Q: What does r²SCAN give for TiCoGe (P63/mmc)?
A: The lowest optical phonon at the zone centre (negative if imaginary) is 54.52 cm⁻¹.